With LAK, we obtain for AlGa2B3N6 (P31m) a volume of the conventional unit cell of 104.0 Å³ and a number of formula units Z of 1.

With PET-MAD-S 1.6 (machine-learned potential), we obtain for YPd2Sb2 (P4/nmm) a volume of the unit cell (Z = 2) of 221.2 Å³.

Calculations on trigonal NiCo₂Sn₂ (P3m1, no. 156) with LDA yield a cell volume V of 72.75 Å³ and a number of formula units Z of 1.

With HSE06, we obtain for triclinic Sr₁₄Nb₆O₂₉ (P1, no. 1) a volume of the conventional unit cell (Z = 1) of 726.7 Å³ and a volume per atom of 14.83 Å³.

Calculations on hexagonal WMoTiC₃ (P6̄, no. 174) with PET-OMat-S (machine-learned potential) yield a cell volume (Z = 1) of 62.91 Å³.

Calculations on Li2GeO3 (P21/c) with r2SCAN yield a unit cell volume (24 atoms) of 263.8 Å³ and a volume per atom of 10.99 Å³.

With r2SCAN, we obtain for Ba2Sr2S3O (I4/mmm) a cell volume V of 449.2 Å³ and a number of atoms in the cell of 16.

With MACE-MPA-0 (machine-learned potential), we obtain for rhombohedral Bi₂RuFeO₆ (R3, no. 146) a unit-cell volume (hexagonal axes, Z = 3) of 389.8 Å³ and a volume per atom of 12.99 Å³.

With PBEsol, we obtain for inverse Heusler Fe2CoSi (F-43m) a unit cell volume of 169.3 Å³ and a number of formula units Z of 4.

Calculations on orthorhombic La₃RuIn (Fmmm, no. 69) with PBEsol yield a volume of the conventional unit cell (Z = 8) of 1090 Å³.

With LDA, we obtain for monoclinic BiNbBr₈ (C2/m, no. 12) a unit cell volume of 560.6 Å³ and a number of atoms in the cell of 20.

With r2SCAN, we obtain for Ti3Nb3Sn2 (R32) a cell volume (hexagonal axes) of 439.0 Å³ and a number of formula units Z of 3.